Simulation summary

Formula, Symmetry, System, Functional, Density of states within about 0.2 eV of the Fermi level [states/eV per atom]
Ca2Ni2GaSn3, #8, at 0.5 GPa, DFT-r2SCAN, 0.340